First-principles data

r2SCAN meta-GGA predicts that W3TiP4 (space group Pm, no. 6) has an energy above hull (E_hull) of 34 meV atom⁻¹, a cohesive energy of 5.88 eV/atom, a total density of states (TDOS) at E_F of 0.51 per eV per atom, a Sommerfeld parameter γ from the bare DOS at E_F of 9.60 mJ/(mol K²), a theoretical density of 10.16 g cm⁻³ and a formation enthalpy with spin-orbit coupling of -0.600 eV/atom.
r2SCAN meta-GGA gives CoFe4 (space group I4/m, no. 87) an energy above hull (E_hull) of 0.0 meV atom⁻¹, a cohesive energy of 4.78 eV/atom, a total density of states (TDOS) at E_F of 0.46 per eV per atom, a Sommerfeld parameter γ from the bare DOS at E_F of 5.35 mJ/(mol K²) and a theoretical density of 8.12 g cm⁻³.
r2SCAN+rVV10 gives AuTlSb (space group Pna21) an energy above hull (E_hull) of 0.0 meV atom⁻¹, a cohesive energy of 3.08 eV/atom, a total density of states (TDOS) at E_F of 0.18 per eV per atom, a Sommerfeld parameter γ from the bare DOS at E_F of 1.26 mJ/(mol K²), a theoretical density of 11.06 g cm⁻³ and a formation enthalpy with spin-orbit coupling of -0.087 eV/atom.
r2SCAN meta-GGA predicts that BaPd3P2 (space group C2/m) has an energy above hull (E_hull) of 49 meV atom⁻¹, a cohesive energy of 4.30 eV/atom, a total density of states (TDOS) at E_F of 0.42 per eV per atom, a Sommerfeld parameter γ from the bare DOS at E_F of 5.94 mJ/(mol K²) and a theoretical density of 7.77 g cm⁻³.
r2SCAN meta-GGA predicts that Pt7Pd5 (space group C2/m, no. 12) has an energy above hull (E_hull) of 34 meV atom⁻¹, a cohesive energy of 5.03 eV/atom, a total density of states (TDOS) at E_F of 1.38 per eV per atom, a Sommerfeld parameter γ from the bare DOS at E_F of 39.1 mJ/(mol K²), a theoretical density of 17.3 g cm⁻³ and a formation enthalpy with spin-orbit coupling of -0.009 eV/atom.
r2SCAN meta-GGA gives FeNb2B2 (space group Immm, no. 71) an energy above hull (E_hull) of 73 meV atom⁻¹, a cohesive energy of 6.59 eV/atom, a total density of states (TDOS) at E_F of 0.34 per eV per atom, a Sommerfeld parameter γ from the bare DOS at E_F of 4.00 mJ/(mol K²) and a theoretical density of 7.71 g cm⁻³.
r2SCAN meta-GGA gives ordered Ba0.5Sr0.5Au2 (space group P6/mmm, no. 191) an energy above hull (E_hull) of 3 meV atom⁻¹, a cohesive energy of 3.72 eV/atom, a total density of states (TDOS) at E_F of 0.31 per eV per atom, a Sommerfeld parameter γ from the bare DOS at E_F of 2.16 mJ/(mol K²), a theoretical density of 10.42 g cm⁻³ and a formation enthalpy with spin-orbit coupling of -0.786 eV/atom.
r2SCAN meta-GGA gives Pd2BaGe2 (space group P4/nmm, no. 129) an energy above hull (E_hull) of 46 meV atom⁻¹, a cohesive energy of 4.27 eV/atom, a total density of states (TDOS) at E_F of 0.52 per eV per atom, a Sommerfeld parameter γ from the bare DOS at E_F of 6.10 mJ/(mol K²) and a theoretical density of 7.78 g cm⁻³.